Crystal & Space group & System & measured & Functional & Remark & Result \\
\hline
BiInO3 & R3c & - & - & DFT (r2SCAN) & - & E$_{hull}$ 31 meV/atom; E$_{coh}$ per atom 4.18 eV atom⁻¹; density ρ 8.52 g/cm³; ΔE$_{f}$ with SOC -1.443 eV atom⁻¹ \\
BGeLiO$_{4}$ & No. 82 & missing lithium atom (VLi) & - & hybrid DFT (HSE06) & further charges may be stable & (+/0) charge transition level above the VBM 0.60 eV; (+/0) charge transition level below the CBM 6.18 eV; (0/-) charge transition level above the VBM 1.14 eV; (0/-) charge transition level below the CBM 5.64 eV \\
MgMnO$_{12}$V$_{4}$ & No. 1 & - & - & r2SCAN+U shifted to the HSE06 gap & - & zero-frequency electronic refractive index 2.42; ε$_{∞}$ 5.84; index of refraction at 589 nm 2.65; static electronic birefringence 0.129; double refraction for 589 nm light 0.198; photon energy hν at the 1 per micron onset of direct absorption 2.38 eV \\
Ba$_{3}$O$_{9}$TcY$_{2}$ & No. 164 & - & - & DFT (r2SCAN) & - & magnetisation μ$_{0M}$ 0.051 T; spin polarization at the Fermi level 100 % \\
Ir$_{3}$Pt$_{3}$Zr$_{10}$ & No. 189 & - & - & r2SCAN, for its lowest face & - & specific surface energy 1.66 J/m2; workfunction ϕ 3.90 eV \\
InMgP$_{2}$Rb & No. 12 & - & - & r2SCAN+rVV10 & - & E$_{hull}$ 15 meV/atom; E$_{coh}$ per atom 3.08 eV atom⁻¹; density ρ 3.37 g/cm³ \\
PtRhTiZn(100) surface & No. 119 & 6.0 Å thick layer & - & vdW-DF2 & - & DOS near E$_{F}$ (about ±0.2 eV) 0.869 states/eV per atom \\
MoO$_{2}$ & No. 60 & - & MoO2 (monoclinic (distorted rutile), P21/c): density 6.5 g/cm³ & DFT (r2SCAN) & - & density ρ 6.542 g/cm³; ⟨d$_{NN}$⟩ 1.989 Å; lattice parameter a 4.830 Å; cell parameter along the b axis 5.674 Å; c-axis lattice parameter 4.740 Å; minimum nearest-neighbour distance for Mo 1.989 Å \\
Ba$_{2}$P & No. 141 & - & - & DFT (r2SCAN) & doubtful & ab-plane electron-phonon resistivity at room temperature 90.24 μΩ-cm; ρ$_{c}$ (phonon-limited, 300 K) 126.3 μΩ-cm; electron-phonon mass enhancement parameter λ 0.306; average distance an electron travels between collisions at room temperature 4.497 nm \\
Cu$_{2}$Mg$_{3}$Zn$_{9}$ & No. 71 & - & - & DFT (r2SCAN) & - & theoretical energy gap 0.00 eV \\
BaIrRhSn$_{2}$(100) surface & No. 129 & 6.9 Å thick layer & - & r2SCAN+SOC & - & work function φ 3.57 eV \\
gallium antimonide/In$_{0.75}$Al$_{0.25}$As$_{0.5625}$Sb$_{0.4375}$, pseudomorphic on GaSb(001) & - & - & - & HSE06 + SOC & - & CBO (In$_{0.75}$Al$_{0.25}$As$_{0.5625}$Sb$_{0.4375}$ − GaSb) -0.386 eV; VBO (GaSb − In$_{0.75}$Al$_{0.25}$As$_{0.5625}$Sb$_{0.4375}$) 0.327 eV; theoretical band gap of GaSb 0.589 eV; theoretical band gap of In$_{0.75}$Al$_{0.25}$As$_{0.5625}$Sb$_{0.4375}$ 0.530 eV \\
NaO$_{2}$Tl & No. 141 & - & - & r2SCAN+rVV10 & - & ΔH$_{f}$ -1.25 eV atom⁻¹ \\
c-BN (100)/cubic scandium nitride (100) heterostructure & - & - & - & r2SCAN+rVV10 with HSE06 band edges & - & VBO (BN − ScN) -0.497 eV; CBO (BN − ScN) 4.37 eV \\
AuMg$_{5}$Rh$_{4}$(100) surface & No. 123 & top layer 5 Mg, then Rh$_{4}$Au and, on the other side, top layer Rh$_{4}$Au, then 5 Mg & - & DFT (r2SCAN) & - & avg. surface energy γ$_{s}$ 1.78 J/m2; mean tensile surface stress τ (in-plane average) 0.8 N/m \\
TaAu3 & P4/mmm & - & - & DFT (r2SCAN) & - & free-carrier plasma frequency 6.56 eV; root-mean-square Fermi velocity 7.47 ×10⁵ m/s; ρ$_{0λ}$ product 9.09 ×10⁻¹⁶ Ω m²; minimum plasma energy ħω_p 5.15 eV; maximum plasma frequency 7.16 eV; resistivity scaling figure of merit ρλ for the best axis 7.73 ×10⁻¹⁶ Ω m² \\